First-principles data

C3Hf4O6Rb2Zr2 (P21/c) | r2SCAN meta-GGA | cell volume V 515.1 Å³ | number of atoms in the cell 34
HfZrTiN3 (P2/m) | r2SCAN meta-GGA | unit cell volume 132.9 Å³ | number of atoms in the cell 12
MnN2Sn (Pna21) | r2SCAN meta-GGA | unit cell volume 225.0 Å³ | number of atoms in the cell 16
CoAg3Au3In5 (P3m1) | HSEsol (remark: doubtful: the run may have ended in a false, metastable or unconverged electronic or spin state) | unit-cell volume (Z = 1) 254.2 Å³ | volume per atom 21.18 Å³